DFT results

r²SCAN+rVV10 with HSE06 band edges gives NiO(100) [Fm-3m] on PbBrF(001) [P4/nmm] a valence band offset (NiO relative to PbBrF) of 1.92 eV and a conduction band offset (NiO relative to PbBrF) of 3.29 eV.
a dielectric-dependent hybrid+SOC gives the junction between Ba0.5Ca0.5Hf0.25Ti0.75O3 and LaScO3, strained to K0.5Na0.5TaO3 (001) a valence band offset (Ba0.5Ca0.5Hf0.25Ti0.75O3 relative to LaScO3) of -0.030 eV, a calculated Eg(Ba0.5Ca0.5Hf0.25Ti0.75O3) of 3.618 eV and a calculated Eg(LaScO3) of 6.212 eV.
r²SCAN+rVV10 gives InAs2Se6 (C2/c) a B0 of 15 GPa.
r²SCAN with HSE06 band edges predicts that ZrSi on InAlP2(001) (remark: this method failed a lab check: a barrier's change between two contacts on one III–V crystal; this method failed a lab check: a barrier's change between two nitrides or other such compounds on Si or Ge) has an electron barrier height of 1.13 eV and a hole barrier height of 1.10 eV.
r2SCAN meta-GGA predicts that AlAu4Ag2Y (R-3m) has a CIE L* of 87, a CIELAB a* of -1, a CIELAB b* of 2 and a metric chroma C*ab of 2.
r²SCAN+rVV10 and PBEsol+U gives CoS2C2N2 (C2/m) a static dielectric constant of 6.9.
r²SCAN+rVV10 predicts that AuCuTl2Se4 (I-4) has an orbital-resolved DOS at EF for Tl 6s (eV⁻¹ per Tl atom) of 0.010, an orbital-resolved DOS at EF for Tl 6p (eV⁻¹ per Tl atom) of 0.004, an orbital-resolved DOS at EF for Cu 3d (eV⁻¹ per Cu atom) of 0.055, an orbital-resolved DOS at EF for Au 5d (eV⁻¹ per Au atom) of 0.040 and an orbital-resolved DOS at EF for Se 4p (eV⁻¹ per Se atom) of 0.051.
r2SCAN meta-GGA gives NbTaLi2O6 (P4mm) an ion-clamped dielectric constant of 4.18, a lattice contribution to the static dielectric constant of 26.5, a n of 2.04, a refractive index anisotropy (Δn) of 0.101, a reflectance in the transparent region below the gap of 0.118 and a high-frequency polarizability α∞ of 15.3 Å³ per formula unit.
r2SCAN meta-GGA predicts that the TaSi2/Si(001) metal-semiconductor junction, with segregated Zn has an areal energy density of the interface of 1.62 J/m^2.
r²SCAN+U predicts that MnNaSi2O6 clinopyroxene has an E_above_hull of 0.0 meV/atom and a density ρ of 3.59 g/cm³. Experimentally, MnNaSi2O6 (C2/c) has a density of 3.51 g/cm³ (clinopyroxene).
r2SCAN meta-GGA gives HfZr2Mn8Al (P3m1) a Vzz(Hf) of -8.18 ×10²¹ V/m², an asymmetry parameter of the electric field gradient at Hf of 0.42, an absolute value of the nuclear quadrupole coupling constant of hafnium of 666 MHz, a highest nuclear quadrupole resonance frequency of hafnium of 140 MHz, a Vzz(Al) of -1.10 ×10²¹ V/m² and an asymmetry parameter of the electric field gradient at Al of 0.82.
WC gives TiZr3O (Pm-3m) a formation energy of -1.17 eV per atom.
r²SCAN+rVV10 gives BaAgAs (P63/mmc) a shear modulus of 34.3 GPa, a modulus of elasticity of 84.8 GPa, a Poisson's coefficient ν of 0.24, a density ρ of 6.49 g/cm³, a K of 51.5 GPa and a universal elastic anisotropy index of 0.24.
r2SCAN meta-GGA gives GeSi (C2/m) (at a temperature of 300 K) an a-axis lattice thermal conductivity of 36 W/(m K), a b-axis lattice thermal conductivity of 58 W/(m K) and a κL along c of 42 W/(m K).
r²SCAN+rVV10 predicts that amorphous As0.1Te0.28Se0.62 has a density ρ of 4.813 g/cm³, a mean coordination number of 2.207 and a mean bond distance of 2.520 Å.
r2SCAN meta-GGA gives Mo4ThK4O16 (I41/a) an E_above_hull of 0.0 meV/atom, an atomisation energy per atom of 5.59 eV per atom, a density ρ of 3.85 g/cm³ and a ΔHf (incl. SOC) of -2.502 eV per atom. Experimentally, Mo4ThK4O16 (tetragonal scheelite superstructure) has a density of 3.89 g/cm³ (single crystal, from lattice constants, X-ray).